Calculated properties

Within DFT (r2SCAN), Ca$_{4}$Cu$_{5}$O$_{10}$ (Cmme) is found to have a volume of 12 Å³/atom.